First-principles data

When TiVMn2 [P4/mmm] is calculated with r2SCAN, the states at the Fermi level is 0.79 per eV per atom. We ran r2SCAN+rVV10 on amorphous La59Si41 oxide (remark: a learned potential made the glass) and found that its density is 5.06 g/cm³. We ran r2SCAN+SOC on CuIn3P2S2 [P-4m2] (remark: The undoped crystal's own electrons and holes change the coefficient by 10 μV/K or more up to 10¹⁸ per cm³ at 300 K, up to 10¹⁹ at 600 K and up to 10²⁰ at 900 K, and the second set's often at heavier doping and lower temperature too. Those values, of which some even have their sign reversed, hang on the gap, and on giving electrons and holes the same relaxation time. r2SCAN usually makes a gap too narrow. HSE06 gives these bands a gap of 1.02 eV) and found that its undoped carriers of each sign (300 K) is 2.8e+16 per cm³, its undoped carriers of each sign (600 K) is 1.4e+18 per cm³ and its undoped carriers of each sign (900 K) is 6.9e+18 per cm³. When YFe4B [P6/mmm] is calculated with r2SCAN, the plasma frequency is 3.23 eV, the rms Fermi velocity is 3.71 ×10⁵ m/s, the resistivity times mean free path is 20.1 ×10⁻¹⁶ Ω m², the lowest plasma frequency is 2.61 eV, the highest plasma frequency is 4.20 eV and the resistivity times mean free path along best axis is 14.6 ×10⁻¹⁶ Ω m². We ran r2SCAN on the (001) surface of Hg2SnSiP4 [I-4] (ending in half a plane of P over HgSi, from the bulk band edges) and found that its surface electron affinity is 4.7 eV. When AuGa2Cl8 [C2/m] is calculated with HSE06, the sizes of the largest moments within atomic spheres (Au) is 0.47 μB and the sizes of the largest moments within atomic spheres (Cl) is 0.10 μB. When 119Sn Mössbauer spectroscopy of Mg4Ni3Sn8 [P-4m2] is calculated with r2SCAN, the mean isomer shift against CaSnO3 or SnO2 is 2.30 mm/s. When ZrV3B4 [Pmm2] (cell parameters taken from ZrTa3B4) is calculated with HSE06, the density of states within about 0.2 eV of the Fermi level is 0.321 states/eV per atom. We ran r2SCAN+SOC on electrons in BaCa(CO3)2 [P21/m] and found that its Seebeck coefficient at 900 K (doping 1e+18 per cm³) is -751 μV/K, its Seebeck coefficient at 900 K (doping 1e+19 per cm³) is -553 μV/K, its Seebeck coefficient at 900 K (doping 1e+20 per cm³) is -356 μV/K and its Seebeck coefficient at 900 K (doping 1e+21 per cm³) is -167 μV/K. When Pb2NiUS5 [Cmc21] is calculated with r2SCAN, the field gradient Vzz (Ni) is -6.88 ×10²¹ V/m², the field gradient's asymmetry (Ni) is 0.95, the quadrupole coupling size (Ni) is 26.9 MHz and the highest NQR line (Ni) is 15.4 MHz. We ran DD-r2SCANH with spin-orbit coupling on LiWAsO6 [P42nm] and found that its calculated band gap is 4.1 eV. We ran r2SCAN on Ca2Zn6Sn [P-3m1] and found that its plasma frequency is 4.66 eV, its rms Fermi velocity is 7.12 ×10⁵ m/s, its resistivity times mean free path is 17.4 ×10⁻¹⁶ Ω m², its lowest plasma frequency is 4.65 eV, its highest plasma frequency is 4.67 eV and its resistivity times mean free path along best axis is 17.2 ×10⁻¹⁶ Ω m². We ran HSE06 on ceria (CeO2) and found that its calculated band gap is 3.5 eV. Measurements on it find a band gap of 3.2 eV (bulk). When P63/mcm Sc5Ge3(0001) on C2/c ZrMo2O8(20-1) is calculated with r2SCAN+rVV10 (remark: this method failed a lab check: work of separation), the work of separation is 4.44 J/m². When RbBiIn2I6 [R3] is calculated with HSE06 (remark: without LO-TO splitting), the highest zone-center phonon is 108 cm⁻¹. When Si on B's site in Li4CaB10O16(OH)4 [Pnc2] (site 2b at 0.5 0 0.97) is calculated with r2SCAN with HSE06 band edges, the unpaired electrons (charge +1) is 0.00 and the unpaired electrons (charge 0) is 1. We ran r2SCAN+rVV10 on PtS4F [P-1] and found that its elastic constant (C24) is -5.8 GPa, its elastic constant (C25) is 2.9 GPa, its elastic constant (C26) is -3.7 GPa, its elastic constant (C34) is -0.8 GPa, its elastic constant (C35) is -2.9 GPa and its elastic constant (C36) is 0.3 GPa. When the ZnSb2O6(100)/MgSb2O6(100) interface is calculated with r2SCAN+rVV10, the work of separation is 3.27 J/m², the shortest distance across is 1.99 Å and the interface dipole is -0.06 eV. When VO (vanadium monoxide) [Pmmn] (T/K = 600) is calculated with r2SCAN+U, the lattice thermal conductivity (a) is 31 W/(m K), the lattice thermal conductivity (b) is 26 W/(m K) and the lattice thermal conductivity (c) is 23 W/(m K). When As2O3 (arsenic trioxide) [C2] is calculated with r2SCAN+rVV10, the energy above hull is 15 meV/atom, the cohesive energy is 4.22 eV/atom and the density is 3.98 g/cm³. In experiments on As2O3 (cubic, Fd-3m), the density is 3.87 g/cm³. In experiments on As2O3 (phase not stated), the cohesive energy is 4.16 eV per atom (heats of formation). We ran HISS on AlAu3 [Pm-3m] (remark: without LO-TO splitting) and found that its highest zone-center phonon is 168 cm⁻¹. When a-GeSbTeSe (atomic ratio Ge:Sb:Te:Se = 22:22:22:34) is calculated with r2SCAN+rVV10 (remark: a learned potential made the glass), the density is 5.23 g/cm³. When LaNi2Ge3 [I4/mmm] is calculated with r2SCAN, the states at the Fermi level is 0.51 per eV per atom. When Gd16Ir4In4O [F-43m] is calculated with r2SCAN, the net spin moment (with spin-orbit coupling) is 15.12 μB per formula unit.